Simulation summary

Crystal, Space group, Method, Total magnetization [μB per formula unit]
Ti₂OTe₂, No. 139, r2SCAN+D4, 0.00